According to DFT-PBE, TiHf2VSi4 (Pmmm) has a volume of the conventional unit cell (Z = 1) of 126.8 Å³ and a volume per atom of 15.85 Å³.
According to MS-PBEl, cadmium mercury telluride (CdHg3Te4) (Amm2, #38) has a volume of the conventional unit cell of 598.1 Å³, a number of formula units Z of 2 and a volume per atom of 37.38 Å³.
At the DFT-PBE level, cubic ZrPt3 shows a volume of the conventional unit cell of 66.24 Å³, a number of formula units Z of 1 and a volume per atom of 16.56 Å³.
According to DFT-PBEsol, ordered Ta0.25Nb0.75N (Imm2, #44) has a volume of the conventional unit cell of 167.0 Å³ and a number of atoms in the cell of 16.
According to BEEF-vdW, intermetallic Li2RuIn (F-43m, #216) has a volume of the conventional unit cell (Z = 4) of 254.8 Å³.
At the DFT (r2SCAN) level, Ti3CN2 (I4/mmm, #139) shows a volume of the conventional unit cell (Z = 2) of 116.7 Å³.
According to SevenNet-l3i5 (machine-learned potential), TiCu2Al (P2/m) has a volume of the conventional unit cell of 56.54 Å³, a number of formula units Z of 1 and a volume per atom of 14.14 Å³.
At the hybrid DFT (HSE06) level, SrIn6Zn4 (P-6m2) shows a volume of the conventional unit cell of 259.7 Å³ and a number of atoms in the cell of 11.
At the r²SCANh level, calcium titanium tantalum nitride (Ca32Ti7TaN32) (P1, #1) shows a volume of the conventional unit cell of 1133 Å³ and a number of formula units Z of 1.
According to r²SCAN+SOC, cubic double perovskite barium zinc tungstate has a volume of the conventional unit cell of 536.4 Å³, a number of atoms in the cell of 40 and a volume per atom of 13.41 Å³.
At the DFT-PBE level, intermetallic LaCoCu (Pnma, #62) shows a volume of the conventional unit cell (Z = 4) of 220.4 Å³.
At the DFT (r2SCAN) level, Li4PtCrO6 (C2) shows a volume of the conventional unit cell of 209.5 Å³ and a number of atoms in the cell of 24.
At the rVV10 level, C6H18N8O6S2 (P-1, #2) (remark: doubtful: the cell isn't fully relaxed) shows a volume of the conventional unit cell (Z = 1) of 364.0 Å³.
At the MACE-MPA-0 (machine-learned potential) level, cadmium zinc oxide (CdZn3O4) (P-43m, #215) shows a volume of the conventional unit cell of 107.6 Å³ and a number of formula units Z of 1.
According to DFT-PBEsol, intermetallic Y2IrNi3 (R-3m, #166) has a volume of the conventional unit cell (hexagonal axes, Z = 3) of 277.6 Å³ and a volume per atom of 15.42 Å³.
According to SCAN, wurtzite SiGe (P63mc) has a volume of the conventional unit cell of 85.15 Å³ and a number of formula units Z of 2.
According to SCAN+rVV10, Ti2VMo2 (R-3m) has a volume of the conventional unit cell (hexagonal axes, Z = 3) of 228.6 Å³.
At the DFT (r2SCAN) level, In2Ga2AlP5 (Imm2) shows a volume of the conventional unit cell of 447.7 Å³ and a number of atoms in the cell of 20.
At the DFT-PBE level, PbTiO2S (P4/mmm, #123) shows a volume of the conventional unit cell (5 atoms) of 78.52 Å³ and a volume per atom of 15.70 Å³.
At the hybrid DFT (HSE06) level, NaS (P-1) shows a volume of the conventional unit cell (4 atoms) of 99.49 Å³ and a volume per atom of 24.87 Å³.
According to MACE-MPA-0 (machine-learned potential), intermetallic MgNi2Al (P4/mmm, #123) has a volume of the conventional unit cell of 52.04 Å³, a number of formula units Z of 1 and a volume per atom of 13.01 Å³.
According to SevenNet-0+D3(BJ) (machine-learned potential), BiHBrI (P3m1) has a volume of the conventional unit cell (16 atoms) of 398.1 Å³.
According to DFT (r2SCAN), Ba6AuIn7O16 (I-42d) has a volume of the conventional unit cell (120 atoms) of 2621 Å³.
According to DFT (r2SCAN), Li5NBr2 (Immm) has a volume of the conventional unit cell (16 atoms) of 275.8 Å³ and a volume per atom of 17.24 Å³.
According to DFT-PBEsol, gold silver antimonide (AuAg2Sb) (P-6m2, #187) has a volume of the conventional unit cell (Z = 1) of 76.74 Å³.
According to DFT (r2SCAN), TaTi3Ru4Ni4Pt4 (Immm, #71) has a volume of the conventional unit cell of 437.2 Å³ and a number of formula units Z of 2.
At the hybrid DFT (HSE06) level, hafnium titanium selenide (HfTiSe4) (Pc, #7) shows a volume of the conventional unit cell of 256.0 Å³ and a number of formula units Z of 2.
At the DFT (r2SCAN) level, BaIn2O4 (P21/m) shows a volume of the conventional unit cell (14 atoms) of 230.0 Å³.
According to rev-vdW-DF2, MoWTe4 (P-6m2) has a volume of the conventional unit cell of 152.5 Å³, a number of atoms in the cell of 6 and a volume per atom of 25.42 Å³.
At the DFT (LDA) level, intermetallic AuCu (Pm-3m, #221) shows a volume of the conventional unit cell of 27.75 Å³ and a number of formula units Z of 1.
At the hybrid DFT (HSE06) level, tantalum monophosphide (TaP) (P-62m, #189) shows a volume of the conventional unit cell (6 atoms) of 106.1 Å³ and a volume per atom of 17.69 Å³.
According to PET-OMat-S+D3(BJ) (machine-learned potential), mercury(II) telluride (HgTe) (P3221, #154) has a volume of the conventional unit cell of 182.7 Å³, a number of formula units Z of 3 and a volume per atom of 30.44 Å³.